Calculated properties

## tetragonal TlInSe2 [I4/mcm]
DFT (r2SCAN) results
theoretical smallest valence-to-conduction band gap at the same k-point: 1.041 eV
observed: smallest direct gap = 1.36 eV (TlSe type, single crystal, forbidden direct transition, extrapolated to zero pressure, optical absorption)

## 2H-AlN, ε_[1-100] = -1.2%, uniaxial
GW (G0W0@PBE) results
theoretical smallest valence-to-conduction band gap at the same k-point: 5.859 eV
observed: unstrained AlN (wurtzite, P63mc): band gap = 6.2 eV (300 K, direct)